Crystal; Symmetry; System; Theory; Remark; Calculated energy band gap [eV]
Sr4ON2; C2/m, monoclinic; -; r2SCAN; -; 0.17
LiSbBr6; C2/m, monoclinic; -; HSE06; -; 1.54
NaHSe; P21/m; -; r2SCAN+D3(BJ); -; 3.31
AgNi2IO6; R3; +2% biaxial strain in the (0001) plane; HSE06; not the ground state; 2.11